[r²SCAN+rVV10] GaSnON (space group #29): elastic constant (C11) = 145 GPa, elastic constant (C12) = 11.6 GPa, elastic constant (C13) = 30.9 GPa, elastic constant (C22) = 46.0 GPa, elastic constant (C23) = 14.2 GPa, elastic constant (C33) = 180 GPa
[r²SCAN+U] Mg14CoVO16 (space group Pmmm): elastic constant (C44) = 143 GPa, elastic constant (C55) = 144 GPa, elastic constant (C66) = 142 GPa
[DFT (r2SCAN)] AuSb2O6 (space group P21/c): elastic constant (C11) = 233 GPa, elastic constant (C12) = 127 GPa, elastic constant (C13) = 137 GPa, elastic constant (C22) = 203 GPa, elastic constant (C23) = 109 GPa, elastic constant (C33) = 296 GPa
[DFT (r2SCAN)] CuNbS3 (space group #62): elastic constant (C44) = 20.4 GPa, elastic constant (C55) = 33.5 GPa, elastic constant (C66) = 22.4 GPa
[DFT (r2SCAN)] Ag5Rh2F12 (space group #12): elastic constant (C46) = 4.8 GPa
[DFT (r2SCAN)] Bi4F15 (space group #167): elastic constant (C11) = 72.8 GPa, elastic constant (C12) = 36.4 GPa, elastic constant (C13) = 41.7 GPa, elastic constant (C33) = 108 GPa, elastic constant (C44) = 38.5 GPa, elastic constant (C14) = 14.0 GPa
[DFT (r2SCAN)] m-MgB12C2: elastic constant (C11) = 471 GPa, elastic constant (C12) = 126 GPa, elastic constant (C13) = 144 GPa, elastic constant (C22) = 429 GPa, elastic constant (C23) = 96.2 GPa, elastic constant (C33) = 505 GPa
[r²SCAN+rVV10 and r²SCAN] InGaAsP (space group #160): elastic constant (C11) = 124 GPa, elastic constant (C12) = 42.2 GPa, elastic constant (C13) = 38.9 GPa, elastic constant (C33) = 148 GPa, elastic constant (C44) = 34.1 GPa, elastic constant (C14) = -11.0 GPa